{"formula": "RaCa2Sb2", "sg": "P-3m1", "xc": "DFT (r2SCAN)", "cell volume [Å³]": 203.1, "number of formula units Z": 1}
{"formula": "rutile plumbic oxide", "xc": "AM05", "cell volume (6 atoms) [Å³]": 85.92}